According to DFT (r2SCAN), intermetallic TaCuZnGa (#47) has an EFG tensor eigenvalue Vzz for Ga of 10.8 ×10²¹ V/m², a gallium electric field gradient (EFG) asymmetry parameter of 0.14, an absolute value of eQV_zz/h at the gallium nucleus of 44.5 MHz and a highest ν_NQR(Ga) of 22.3 MHz.
According to DFT (r2SCAN), magnesium titanium hydride (Mg7TiH16) (#225) has an EFG tensor eigenvalue Vzz for Ti of 0.33 ×10²¹ V/m², a titanium electric field gradient (EFG) asymmetry parameter of 0.00, an absolute value of eQV_zz/h at the titanium nucleus of 1.99 MHz and a highest ν_NQR(Ti) of 0.427 MHz.
At the r²SCAN+rVV10 level, barium yttrium gold telluride (BaYAuTe3) (#11) shows an EFG tensor eigenvalue Vzz for Ba of 3.20 ×10²¹ V/m², a barium electric field gradient (EFG) asymmetry parameter of 0.66, an absolute value of eQV_zz/h at the barium nucleus of 18.3 MHz, a highest ν_NQR(Ba) of 9.76 MHz, an EFG tensor eigenvalue Vzz for Y of -2.15 ×10²¹ V/m² and an yttrium electric field gradient (EFG) asymmetry parameter of 0.51.
According to DFT (r2SCAN), Al2GeSe4 (Cccm) has an EFG tensor eigenvalue Vzz for Al of -0.97 ×10²¹ V/m², an aluminum electric field gradient (EFG) asymmetry parameter of 0.53, an absolute value of eQV_zz/h at the aluminum nucleus of 3.43 MHz, a highest ν_NQR(Al) of 0.978 MHz, an EFG tensor eigenvalue Vzz for Ge of -1.74 ×10²¹ V/m² and a germanium electric field gradient (EFG) asymmetry parameter of 0.49.
At the DFT (r2SCAN) level, YScCu4 (F-43m) shows an EFG tensor eigenvalue Vzz for Y of 0.00 ×10²¹ V/m², an EFG tensor eigenvalue Vzz for Sc of 0.00 ×10²¹ V/m², an EFG tensor eigenvalue Vzz for Cu of -2.77 ×10²¹ V/m², a copper electric field gradient (EFG) asymmetry parameter of 0.00, an absolute value of eQV_zz/h at the copper nucleus of 14.7 MHz and a highest ν_NQR(Cu) of 7.36 MHz.
At the r²SCAN+rVV10 level, sodium palladium bromide (Na2PdBr6) (#14) shows an EFG tensor eigenvalue Vzz for Na of 0.30 ×10²¹ V/m², a sodium electric field gradient (EFG) asymmetry parameter of 0.89, an absolute value of eQV_zz/h at the sodium nucleus of 0.756 MHz and a highest ν_NQR(Na) of 0.425 MHz.
According to r²SCAN+U, magnesium vanadium oxide (MgV4O8) (#5) has an EFG tensor eigenvalue Vzz for Mg of 0.61 ×10²¹ V/m², a magnesium electric field gradient (EFG) asymmetry parameter of 0.29, an absolute value of eQV_zz/h at the magnesium nucleus of 2.95 MHz and a highest ν_NQR(Mg) of 0.872 MHz.
According to r²SCAN+U+rVV10, Tl2LaMnBr8 (P-1) has an EFG tensor eigenvalue Vzz for Mn of -1.93 ×10²¹ V/m², a manganese electric field gradient (EFG) asymmetry parameter of 0.16, an absolute value of eQV_zz/h at the manganese nucleus of 15.4 MHz and a highest ν_NQR(Mn) of 4.60 MHz.
According to DFT (r2SCAN), intermetallic Pt2MnGa (#123) has an EFG tensor eigenvalue Vzz for Mn of -3.95 ×10²¹ V/m², a manganese electric field gradient (EFG) asymmetry parameter of 0.00, an absolute value of eQV_zz/h at the manganese nucleus of 31.6 MHz, a highest ν_NQR(Mn) of 9.47 MHz, an EFG tensor eigenvalue Vzz for Ga of -0.38 ×10²¹ V/m² and a gallium electric field gradient (EFG) asymmetry parameter of 0.00.
At the r²SCAN+U level, MgMn6(PO4)6 (#1) shows an EFG tensor eigenvalue Vzz for Mg of 1.62 ×10²¹ V/m², a magnesium electric field gradient (EFG) asymmetry parameter of 0.51, an absolute value of eQV_zz/h at the magnesium nucleus of 7.81 MHz and a highest ν_NQR(Mg) of 2.24 MHz.
At the DFT (r2SCAN) level, intermetallic RhAuZn2 (#123) shows an EFG tensor eigenvalue Vzz for Rh of 0.54 ×10²¹ V/m², a rhodium electric field gradient (EFG) asymmetry parameter of 0.00, an EFG tensor eigenvalue Vzz for Zn of 1.30 ×10²¹ V/m², a zinc electric field gradient (EFG) asymmetry parameter of 0.00, an absolute value of eQV_zz/h at the zinc nucleus of 3.84 MHz and a highest ν_NQR(Zn) of 1.15 MHz.
At the r²SCAN+rVV10 level, zinc gallium fluoride (Zn2GaF8) (#2) shows an EFG tensor eigenvalue Vzz for Zn of 4.63 ×10²¹ V/m², a zinc electric field gradient (EFG) asymmetry parameter of 0.08, an absolute value of eQV_zz/h at the zinc nucleus of 13.7 MHz, a highest ν_NQR(Zn) of 4.10 MHz, an EFG tensor eigenvalue Vzz for Ga of 4.66 ×10²¹ V/m² and a gallium electric field gradient (EFG) asymmetry parameter of 0.03.